Formula, Space group, Theory, C44 [GPa], C55 [GPa], C66 [GPa], C15 [GPa], C25 [GPa], C35 [GPa]
TiCl3, C2/c, r2SCAN+U+rVV10, 6.4, 5.7, 18.4, 1.4, -1.5, 0.2